First-principles data

Crystal	Symmetry	Theory	Result
FeCoB2	Pmn21	r2SCAN	volume 7.8 Å3/atom
Ba$_{3}$S$_{2}$Se	P$\bar{3}$m1, #164	PBEsol	static dielectric constant κ 14.3